Calculated properties

Calculations on MgCr7(SO4)12 (P1) with DFT-HSE06 yield a sizes of the largest moments within atomic spheres (Cr) of 2.46 μB. With DFT-HSE06, we obtain for Ag4Zn6F19 (C2) a sizes of the largest moments within atomic spheres (Ag) of 0.53 μB and a sizes of the largest moments within atomic spheres (F) of 0.21 μB. Calculations on Rb2AlNp3O12 (R-3m) with DFT-HSE06 yield a sizes of the largest moments within atomic spheres (Np) of 0.65 μB. With DFT-HSE06, we obtain for Mn2AuBr8 (C2/m) a sizes of the largest moments within atomic spheres (Mn) of 4.28 μB. With DFT-HSE06, we obtain for BaYCr2O8 (C2) a sizes of the largest moments within atomic spheres (Cr) of 0.75 μB. Calculations on KAgInF6 (C2) with DFT-HSE06 yield a sizes of the largest moments within atomic spheres (Ag) of 0.64 μB. With DFT-HSE06, we obtain for Na2Cu2Si4O11·2H2O (P-1) a sizes of the largest moments within atomic spheres (Cu) of 0.77 μB. Calculations on KNa2CeI6 (R3) with DFT-HSE06 yield a sizes of the largest moments within atomic spheres (Ce) of 1.01 μB. Calculations on Ti3O5 (P2/c) with DFT-HSE06 yield a sizes of the largest moments within atomic spheres (Ti) of 0.65 μB. Calculations on Y2MgVO6 (P21/c) with DFT-HSE06 yield a sizes of the largest moments within atomic spheres (V) of 0.77 μB. With DFT-HSE06, we obtain for CsHgGa2I8 (P-3) a sizes of the largest moments within atomic spheres (Hg) of 0.36 μB. With DFT-HSE06, we obtain for AgBiCo2F8 (Cmmm) a sizes of the largest moments within atomic spheres (Co) of 2.64 μB. Calculations on RaNi4O8 (R-3m) with DFT-HSE06 yield a sizes of the largest moments within atomic spheres (Ni) of 1.70 μB. With DFT-HSE06, we obtain for double perovskite NiMnSc2O6 a sizes of the largest moments within atomic spheres (Mn) of 2.65 μB and a sizes of the largest moments within atomic spheres (Ni) of 1.68 μB. Calculations on C17H16ClCuN3O2 (P21) with DFT-HSE06 yield a sizes of the largest moments within atomic spheres (Cu) of 0.70 μB. Calculations on Li2Fe2Mo3O12 (Pbcn) with DFT-HSE06 yield a sizes of the largest moments within atomic spheres (Fe) of 3.43 μB. With DFT-HSE06, we obtain for Na2CaVO(PO4)2 (Pnma) a sizes of the largest moments within atomic spheres (V) of 0.73 μB and a sizes of the largest moments within atomic spheres (O) of 0.11 μB. With DFT-HSE06, we obtain for AgSeO4 (C2/c) a sizes of the largest moments within atomic spheres (Ag) of 0.55 μB and a sizes of the largest moments within atomic spheres (O) of 0.11 μB. Calculations on KCuSbCl6 (P1) with DFT-HSE06 yield a sizes of the largest moments within atomic spheres (Cu) of 0.66 μB. With DFT-HSE06, we obtain for LiTl3Co2Cl8 (P-3m1) a sizes of the largest moments within atomic spheres (Co) of 2.57 μB. With DFT-HSE06, we obtain for NiSeO2 (P1) a sizes of the largest moments within atomic spheres (Ni) of 1.63 μB. Calculations on LiLa2PdO6 (P21/c) with DFT-HSE06 yield a sizes of the largest moments within atomic spheres (Pd) of 0.32 μB and a sizes of the largest moments within atomic spheres (O) of 0.12 μB. With DFT-HSE06, we obtain for Ni(NH3)4(NO2)2 (C2/m) a sizes of the largest moments within atomic spheres (Ni) of 1.68 μB. With DFT-HSE06, we obtain for Na3Cr3VO8 (C2) a sizes of the largest moments within atomic spheres (Cr) of 2.47 μB and a sizes of the largest moments within atomic spheres (V) of 0.79 μB.